Computed values

GGA-PBEsol gives LiLa3 [Pm-3m] (remark: doubtful: the cell and its end members may not have kept one structure) an energy of mixing from La and Li in the Fm-3m structure of 143.1 meV/atom.